We ran r2SCAN+rVV10 on ML HfSe₂ with a rhombohedral YOF(0001) overlayer (remark: this method missed its lab check) and found that its out-of-plane optical permittivity ε_∞,⊥ of the film is 3.11.